First-principles data

Nb(110)/PtGe2(010) stack by r2SCAN+rVV10 -> work of separation (WoS) 3.37 J m-2, shortest film–substrate distance 2.57 Å, contact potential across the interface 0.0504 eV
TiIr3(110)/WSi2(001) stack by r2SCAN+rVV10 -> work of separation (WoS) 5.66 J m-2, shortest film–substrate distance 2.19 Å, contact potential across the interface 0.19 eV
Rh2P(110)/ScSi(010) stack by r2SCAN+rVV10 -> work of separation (WoS) 3.40 J m-2, shortest film–substrate distance 2.39 Å, contact potential across the interface 2.23 eV
Ta2C(10-10)/Cu(111) stack, lattice match 4 by r2SCAN+rVV10 -> work of separation (WoS) 4.10 J m-2, shortest film–substrate distance 2.43 Å, contact potential across the interface -0.653 eV